First-principles data

r2SCAN run on Sn3MgO4 in Amm2, No. 38 (remark: doubtful: the cells may differ in a second way, such as a distortion that only some of them made, so their differences needn't come from the stated change) finished: volume of the conventional unit cell = 257.3 Å³, number of atoms in the cell = 16, volume per atom = 16.08 Å³
PBE run on rock-salt ytterbium monoselenide in Fm-3m, No. 225 (remark: doubtful) finished: volume of the conventional unit cell = 205.9 Å³, number of formula units Z = 4
PBE+U run on Cr2VBa3O9 in P6_3/mmc, No. 194 finished: volume of the conventional unit cell = 393.3 Å³, number of formula units Z = 2, volume per atom = 13.11 Å³
r2SCAN+rVV10 run on RuPt2 in Immm finished: volume of the conventional unit cell = 87.04 Å³, number of formula units Z = 2